Simulation summary

r2SCAN meta-GGA run on GaLiRh2 (No. 225), on the lattice of LiRh2Al finished: average distance from each atom to its closest neighbor = 2.542 angstrom, average distance from the Ga site to its 8 nearest neighbors = 2.542 angstrom
DFT (PBEsol) run on GaP (No. 166), +4.5% shear strain between [11-20] and [1-100] finished: average distance from each atom to its closest neighbor = 2.277 angstrom, d_min(P–first shell) = 2.203 angstrom, distance from phosphorus to the furthest atom in its first coordination sphere = 2.388 angstrom
r2SCAN+rVV10 run on Al2Bi2Se5 (No. 164), on the lattice of In2Bi2Se5 finished: average distance from each atom to its closest neighbor = 2.803 angstrom, average distance from the Al site to its 6 nearest neighbors = 2.786 angstrom
r2SCAN meta-GGA run on TaCu3 (I4/mmm), on the lattice of TaNi3 finished: average distance from each atom to its closest neighbor = 2.545 angstrom, average distance from the Cu site to its 12 nearest neighbors = 2.571 angstrom
r2SCAN meta-GGA run on WC-type MoN (P-6m2), +1.2% shear strain between [11-20] and [0001] finished: average distance from each atom to its closest neighbor = 2.168 angstrom, d_min(N–first shell) = 2.168 angstrom, distance from nitrogen to the furthest atom in its first coordination sphere = 2.190 angstrom
r2SCAN meta-GGA run on ordered MgMnSi0.75Ge0.25 (No. 107), +1.5% uniaxial strain along [110], other dimensions held (remark: not the ground state; doubtful: the cells may be in different spin or electronic states, so their differences needn't come from the stated change) finished: average distance from each atom to its closest neighbor = 2.549 angstrom, d_min(Mg–first shell) = 2.716 angstrom, distance from magnesium to the furthest atom in its first coordination sphere = 2.947 angstrom
r2SCAN meta-GGA run on CuRu3Ti4 (No. 47), on the lattice of Ti4Co3Cu finished: average distance from each atom to its closest neighbor = 2.597 angstrom, average distance from the Ru site to its 8 nearest neighbors = 2.607 angstrom
DFT (PBEsol) run on Co6Cu2FeNi (No. 38), on the lattice of Co6Pd2FeNi finished: average distance from each atom to its closest neighbor = 2.497 angstrom, average distance from the Cu site to its 12 nearest neighbors = 2.575 angstrom
r2SCAN meta-GGA run on Cu6GeZn5 (001) (No. 10), 19.1 Å film finished: average distance from each atom to its closest neighbor = 2.563 angstrom, film thickness t from the outermost nuclear positions = 17.56 angstrom, minimum distance between any two atoms = 2.539 angstrom
r2SCAN meta-GGA run on Ba2Sb4Sn2Sr (010) (No. 12), 8.0 Å film finished: average distance from each atom to its closest neighbor = 3.065 angstrom, film thickness t from the outermost nuclear positions = 5.648 angstrom, minimum distance between any two atoms = 2.864 angstrom
r2SCAN meta-GGA run on AgCu2O4 (Imma), -1.5% biaxial strain in the (010) plane, other dimensions held finished: average distance from each atom to its closest neighbor = 1.872 angstrom, d_min(Cu–first shell) = 1.847 angstrom, distance from copper to the furthest atom in its first coordination sphere = 1.853 angstrom
HSE06 hybrid DFT run on Bi2NiRuTi2 (No. 122), +1.6% biaxial strain in the (001) plane, other dimensions held finished: average distance from each atom to its closest neighbor = 2.618 angstrom, d_min(Bi–first shell) = 2.614 angstrom, distance from bismuth to the furthest atom in its first coordination sphere = 3.123 angstrom
DFT (PBEsol) run on Hg3SeTe2 (I-4m2), (100) surface, 4.5 Å film finished: average distance from each atom to its closest neighbor = 2.673 angstrom, film thickness t from the outermost nuclear positions = 3.127 angstrom, minimum distance between any two atoms = 2.579 angstrom
DFT (PBEsol) run on Fe3Pt (0001) (No. 194), 19.2 Å film finished: average distance from each atom to its closest neighbor = 2.558 angstrom, film thickness t from the outermost nuclear positions = 17.01 angstrom, minimum distance between any two atoms = 2.510 angstrom
HSE06 hybrid DFT run on GeO8SrV2 (100) (No. 12), 12.6 Å film finished: average distance from each atom to its closest neighbor = 1.753 angstrom, film thickness t from the outermost nuclear positions = 11.91 angstrom, minimum distance between any two atoms = 1.599 angstrom
r2SCAN meta-GGA run on Co5Ta3 (No. 65), -3.6% uniaxial strain along [010], other dimensions held finished: average distance from each atom to its closest neighbor = 2.486 angstrom, d_min(Co–first shell) = 2.460 angstrom, distance from cobalt to the furthest atom in its first coordination sphere = 2.707 angstrom
r2SCAN meta-GGA run on Pt7V (100) (No. 139), 9.7 Å film finished: average distance from each atom to its closest neighbor = 2.669 angstrom, film thickness t from the outermost nuclear positions = 7.714 angstrom, minimum distance between any two atoms = 2.566 angstrom
r2SCAN meta-GGA run on Ni4Si6Y (No. 121), on the lattice of YRu4Si6 finished: average distance from each atom to its closest neighbor = 2.425 angstrom, average distance from the Ni site to its 8 nearest neighbors = 2.526 angstrom
r2SCAN meta-GGA run on MgScTi (P3m1), on the lattice of MgScZr finished: average distance from each atom to its closest neighbor = 3.078 angstrom, average distance from the Ti site to its 12 nearest neighbors = 3.169 angstrom
r2SCAN meta-GGA run on NbPbRh (No. 216), on the lattice of NbRhSn finished: average distance from each atom to its closest neighbor = 2.671 angstrom, average distance from the Pb site to its 4 nearest neighbors = 2.671 angstrom
DFT (PBEsol) run on LiLu2NbO6 (R3), on the lattice of LiLa2NbO6 finished: average distance from each atom to its closest neighbor = 2.060 angstrom, average distance from the Lu site to its 3 nearest neighbors = 2.211 angstrom
DFT (PBEsol) run on GePb5Sn2 (No. 6), +4.5% biaxial strain in the (001) plane, other dimensions held finished: average distance from each atom to its closest neighbor = 2.880 angstrom, d_min(Sn–first shell) = 2.868 angstrom, distance from tin to the furthest atom in its first coordination sphere = 3.064 angstrom
r2SCAN meta-GGA run on Ba3Pd4Zn4 (001) (No. 217), 7.9 Å film finished: average distance from each atom to its closest neighbor = 2.695 angstrom, film thickness t from the outermost nuclear positions = 6.910 angstrom, minimum distance between any two atoms = 2.418 angstrom
r2SCAN meta-GGA run on KBiW2O8 (I-4), on the lattice of AgBiW2O8 finished: average distance from each atom to its closest neighbor = 1.903 angstrom, average distance from the K site to its 8 nearest neighbors = 2.567 angstrom